DFT results

Stillinger-Weber (force field) run on Cd4Se3S (Cm) finished: energy of mixing from CdSe and CdS in the P63mc structure = 4.341 meV/atom